Within PBEsol, IrCuBaAs2 (space group I-4m2, No. 119) is found to have a cell volume V (Z = 2) of 206.5 Å³.

TaHfLaO6 (space group Pmc21, No. 26) was studied in r2SCAN, where its cell volume V equals 482.0 Å³ and its number of atoms in the cell equals 36.

Within r2SCAN+rVV10, Be2BPN4 (space group Pmn21, No. 31) is found to have a cell volume V of 115.2 Å³ and a number of formula units Z of 2.

Within vdW-DF-cx, Cs4GeP4Se12 (space group Pca21, No. 29) is found to have a cell volume V (Z = 4) of 2607 Å³.

Within r2SCAN+SOC, SrIr2 (space group Fd-3m) is found to have a cell volume V of 457.2 Å³ and a number of formula units Z of 8.

Within r2SCAN, Mg2Zn3Si4As9 (space group C2) is found to have a cell volume V (Z = 2) of 806.0 Å³.

Pd6Mg2B (space group Fm-3m, No. 225) was studied in r2SCAN, where its cell volume V (36 atoms) equals 522.7 Å³.

Within r2SCAN+rVV10, GaGeO6P (space group P1, No. 1) is found to have a cell volume V of 115.6 Å³, a number of atoms in the cell of 9 and a volume per atom of 12.85 Å³.

MgTiO3 (space group Pm-3m) was studied in PBEsol, where its cell volume V (5 atoms) equals 54.96 Å³.

Within r2SCAN+rVV10, PbBiTe2 (space group R-3m) is found to have a cell volume V (hexagonal axes) of 398.9 Å³ and a number of atoms in the cell of 12.

Li2RhGa (space group F-43m) was studied in MACE-MPA-0 (machine-learned potential), where its cell volume V (16 atoms) equals 216.8 Å³ and its volume per atom equals 13.55 Å³.

Sr4PbSe5 (space group I4/mmm) was studied in PBEsol, where its cell volume V equals 592.0 Å³ and its number of formula units Z equals 2.

CsKPt (space group Pnma) was studied in r2SCAN, where its cell volume V equals 427.8 Å³, its number of formula units Z equals 4 and its volume per atom equals 35.65 Å³.

Within BEEF-vdW, CdMgSi2P4 (space group I-4, No. 82) is found to have a cell volume V of 343.5 Å³, a number of formula units Z of 2 and a volume per atom of 21.47 Å³.

Within PET-MAD-S 1.6+D3(BJ) (machine-learned potential), Cd4SSeTe2 (space group Pmm2) is found to have a cell volume V (8 atoms) of 243.5 Å³.

Within PBE, T′-lanthanum cuprate (space group I4/mmm, No. 139) is found to have a cell volume V of 204.7 Å³, a number of formula units Z of 2 and a volume per atom of 14.62 Å³.

AlTiSc2O (space group P4/mmm, No. 123) was studied in TM, where its cell volume V equals 78.69 Å³, its number of atoms in the cell equals 5 and its volume per atom equals 15.74 Å³.

Within r2SCAN+rVV10, MgAg4Bi2 (space group C2/m) is found to have a cell volume V (Z = 20) of 3167 Å³.

Within PBEsol, Mn2Ba6N6O (space group R-3, No. 148) is found to have a cell volume V (hexagonal axes, 45 atoms) of 905.3 Å³.

Ga3InTe4 (space group P3m1, No. 156) was studied in PBE+D3(BJ), where its cell volume V equals 248.2 Å³, its number of formula units Z equals 1 and its volume per atom equals 31.03 Å³.

wurtzite aluminum antimonide was studied in PET-OMat-S+D3(BJ) (machine-learned potential), where its cell volume V equals 116.6 Å³, its number of atoms in the cell equals 4 and its volume per atom equals 29.15 Å³.

Sm2Sn2O7 (space group Fd-3m) was studied in r2SCAN, where its cell volume V equals 1166 Å³ and its number of formula units Z equals 8.

Within PBEsol, PbSnSi (space group P3m1, No. 156) is found to have a cell volume V (6 atoms) of 187.6 Å³.

BaSP2O8 (space group C2/m) was studied in HSE06, where its cell volume V equals 318.0 Å³ and its number of atoms in the cell equals 24.

Within PBEsol, Hg2Ge2Bi3As (space group C2, No. 5) is found to have a cell volume V of 490.3 Å³ and a number of atoms in the cell of 16.

BBr3 (boron tribromide) (space group P63/m, No. 176) was studied in HSE06+D3, where its cell volume V (Z = 2) equals 278.7 Å³.

Within HSE06, TaGe2 (tantalum digermanide) (space group P6222, No. 180) is found to have a cell volume V (9 atoms) of 143.6 Å³.

Within PBEsol, LiC2O2 (space group C2/m, No. 12) is found to have a cell volume V of 221.5 Å³, a number of formula units Z of 4 and a volume per atom of 11.08 Å³.

VGeSi (space group Pnma, No. 62) was studied in PBE, where its cell volume V (Z = 4) equals 174.6 Å³.

Within rev-vdW-DF2, Sn2S3Se (space group Cm, No. 8) is found to have a cell volume V of 286.4 Å³ and a number of formula units Z of 2.

Al4Ni2TaTi (space group Pmm2, No. 25) was studied in MACE-MPA-0 (machine-learned potential), where its cell volume V (8 atoms) equals 115.3 Å³.

Y3Pd2In7 (space group R-3m) was studied in PBEsol, where its cell volume V (hexagonal axes) equals 812.1 Å³ and its number of atoms in the cell equals 36.